[DFT-r2SCAN] LiB6 (Pm-3m): conventional cell volume = 70.35 Å³, number of formula units Z = 1
[DFT-r2SCAN] monoclinic titanium nitride Ti₉N₇ (C2/m): unit cell volume = 339.5 Å³, number of atoms in the cell = 32, volume per atom = 10.61 Å³